With r2SCAN, we obtain for IInO$_{6}$Ra (space group P312) a field gradient Vzz (I) of 1.47 ×10²¹ V/m², a field gradient's asymmetry (I) of 0.00, a quadrupole coupling size (I) of 24.5 MHz, a highest NQR line (I) of 7.34 MHz, a field gradient Vzz (O) of 14.0 ×10²¹ V/m² and a field gradient's asymmetry (O) of 0.33.
Calculations on FeGe$_{2}$MnSc$_{2}$ (space group Ibam) with r2SCAN (remark: metallic, and in good metals electrons carry most of the heat) yield a bulk over shear modulus of 1.39, a longitudinal sound speed of 5.78 km/s, a transverse sound speed of 3.50 km/s, a mean sound speed of 3.87 km/s, a Debye temperature of 448 K and a minimum lattice thermal conductivity of 1.1 W/(m K).
With r2SCAN, we obtain for Rb$_{3}$Sn$_{4}$Zn (space group Pmmn) a states at the Fermi level per eV per atom of its element (Zn 3d) of 0.006, a states at the Fermi level per eV per atom of its element (Sn 5s) of 0.019 and a states at the Fermi level per eV per atom of its element (Sn 5p) of 0.54.
With r2SCAN with HSE06 band edges, we obtain for Ge on As's site in Mg3As2 (space group Ia-3) (site 8a at 0 0 0) a transition level above valence band (0/-1) of 0.83 eV and a transition level below conduction band (0/-1) of 1.22 eV.
Calculations on Al$_{4}$Tb (space group Imma) with r2SCAN yield a spin polarisation of the current, negative for the minority spin of 0.00 %, a lowest plasma frequency of any direction of 3.20 eV, a highest plasma frequency of any direction of 5.13 eV, a resistivity times mean free path of 22.8 10⁻¹⁶ Ω m², a resistivity times mean free path, along the best axis of 15.0 10⁻¹⁶ Ω m² and a resistivity times mean free path, along the worst axis of 31.7 10⁻¹⁶ Ω m².
Calculations on lanthanum at the barium position in BaF$_{6}$Sn (space group R$\bar{3}$) with r2SCAN with HSE06 band edges yield a unpaired electrons (charge +1) of 0.00, a unpaired electrons (charge 0) of 1 and a unpaired electrons (charge -1) of 0.00.
With HSE06, we obtain for Ca$_{4}$Po$_{3}$Te (space group Pm$\bar{3}$m) ((001) biaxial strain, ε = +2.4%) a calculated band gap of 2.25 eV.
Calculations on Ta$_{0.51}$Al$_{0.49}$O$_{2.01}$ glass with r2SCAN+rVV10 (remark: a learned potential made the glass; this method failed its lab check; its conductivities tend to be low) yield a Allen-Feldman thermal conductivity (600 K) of 0.901 W/(m K).
With r2SCAN+D3(BJ)-ATM, we obtain for Li4HfPtO6 (space group C2) a mean electron mass of 2.20 electron masses.
With vdW-DF3-opt2, we obtain for HgPSb (space group P3m1) (remark: doubtful: it includes the strain energy of another functional's geometry) an energy of formation of 0.12 eV per atom.
Calculations on Mn$_{2}$O$_{6}$ScTa (space group P2$_{1}$/c) with r2SCAN+U yield a field gradient Vzz (Mn) of -3.91 ×10²¹ V/m², a field gradient's asymmetry (Mn) of 0.13, a quadrupole coupling size (Mn) of 31.2 MHz, a highest NQR line (Mn) of 9.32 MHz, a field gradient Vzz (Sc) of 2.14 ×10²¹ V/m² and a field gradient's asymmetry (Sc) of 0.55.
With LDA, we obtain for As$_{2}$FO$_{4}$Tl (space group C2/m) (remark: doubtful: it includes the strain energy of another functional's geometry) an energy of formation of -1.30 eV per atom.
With r2SCAN+rVV10, we obtain for CeLa$_{3}$Se$_{8}$Tl$_{4}$ (space group R$\bar{3}$m) a distance to the next valence band of its spin of 0.59 eV and a distance to the valence top of the other spin of 0.57 eV.
Calculations on RbNa2LiF4 (space group Cmcm) with HSE06 yield a calculated least direct gap of 8.49 eV and a calculated band gap with spin-orbit coupling of 8.47 eV.
With r2SCAN+rVV10, we obtain for K8O4Br (space group C2/m) a nearest neighbours (K–O) of 2.52 Å and a nearest neighbours (K–Br) of 3.36 Å.
Calculations on Ba$_{3}$Ge$_{2}$Sn$_{4}$ (space group C2/m) with r2SCAN yield a volume of 33.3 Å³ per atom.
Calculations on electrons in marcasite-type FeP2 (space group Pnnm) with HSE06 + SOC yield a Seebeck coefficient at 300 K (doping 1e+18 per cm³) of -571 μV/K, a Seebeck coefficient at 300 K (doping 1e+19 per cm³) of -374 μV/K, a Seebeck coefficient at 300 K (doping 1e+20 per cm³) of -187 μV/K and a Seebeck coefficient at 300 K (doping 1e+21 per cm³) of -58 μV/K.
Calculations on Li2PdO2 (space group Immm) (at 300 K) with r2SCAN yield a lattice thermal conductivity (a) of 37 W/(m K), a lattice thermal conductivity (b) of 13 W/(m K) and a lattice thermal conductivity (c) of 17 W/(m K).
With r2SCAN, we obtain for Ca2LaCo4Ga2 (space group C2/m) a volume of 19.3 Å³ per atom.
Calculations on Ni$_{3}$Pt$_{4}$ (space group R3) (magnetic ordering: ferromagnetic) with r2SCAN yield a volume of 13.6 Å³ per atom.
Calculations on Fe$_{2}$O$_{3}$Pr$_{2}$S$_{2}$ (space group I4/mmm) with r2SCAN (remark: has imaginary modes) yield a most imaginary phonon frequency of -16 cm-1 and a highest phonon frequency of 566 cm-1.
Calculations on ordered W$_{0.5}$Mo$_{0.5}$O$_{3}$ (space group P4/mmm) (at 7.5 gigapascals) with MS2 (remark: doubtful: the gap is so narrow that the bands may be crossed or inverted) yield a calculated band gap of 0.08 eV.
Calculations on AgF$_{6}$PSe$_{3}$ (space group C2/m) with r2SCAN+rVV10 yield a mean electron mass of 2.10 electron masses.
With r2SCAN, we obtain for Ti2SbP (space group P63/mmc) a unscreened plasma energy of free electrons of 2.32 eV, a lowest plasmon of 18.82 eV, a sunlight absorbed by an opaque piece of 48 %, a daylight through a 10 nm film of 31 %, a width of hyperbolic range of 0.00 eV and a mean interband ε2 from 800 to 2500 nm of 35.
With HSE06, we obtain for sulfur at the oxygen position complexed with titanium at the hafnium position in baddeleyite-type HfO$_{2}$ (remark: S_O–Ti_Hf(+6) may not be converged; the host may rearrange around S_O–Ti_Hf(+6); the host may rearrange around S_O(+6); S_O(+6) may not be converged) a binding energy (positive if they attract) (S_O(+6) + Ti_Hf(0) → S_O–Ti_Hf(+6)) of 1.14 eV.
With r2SCAN, we obtain for La4Rh3Ga16 (space group P4/mmm) an interband ε2 (3 eV) of 15 and an interband ε2 (5 eV) of 9.2.
Calculations on the (001) surface of Cu$_{2}$O$_{5}$S$_{2}$Sc$_{2}$Sr$_{3}$ (space group I4/mmm) with r2SCAN yield a surface ionization energy of 5.20 eV.
With r2SCAN, we obtain for Ge$_{3}$V$_{5}$ (space group I4/mcm) (remark: metallic, and in good metals electrons carry most of the heat) a bulk over shear modulus of 1.26, a longitudinal sound speed of 6.45 km/s, a transverse sound speed of 4.00 km/s, a mean sound speed of 4.41 km/s, a Debye temperature of 547 K and a minimum lattice thermal conductivity of 1.4 W/(m K).
Calculations on stannite Cu$_{2}$HgSiTe$_{4}$ (space group I$\bar{4}$2m) with r2SCAN+rVV10 yield an energy above hull of 0.0 meV/atom, a cohesive energy of 3.11 eV/atom, a density of 6.53 g/cm³ and a formation energy with spin-orbit coupling of -0.125 eV/atom. As measured, it has a density of 6.5416 g/cm³ (tetragonal, calculated from X-ray cell).
With PBEsol+DMFT, we obtain for MnN2Se2 (space group P-3m1) a largest lasting moment of a d shell in the paramagnet of 3.364 μB and a largest instantaneous moment of a d shell of 3.579 μB.
Calculations on Ce$_{2}$GeNi (space group P2$_{1}$/m) with PBEsol yield an energy of formation of -0.49 eV per atom.
Calculations on KCrUO6(NO3) (space group P21/c, #14) with r2SCAN yield a quadrupole coupling size (Cr) of 4.16 MHz, a highest NQR line (Cr) of 2.39 MHz, a field gradient Vzz (U) of 98.6 ×10²¹ V/m², a field gradient's asymmetry (U) of 0.15, a field gradient Vzz (N) of 0.64 ×10²¹ V/m² and a field gradient's asymmetry (N) of 0.21.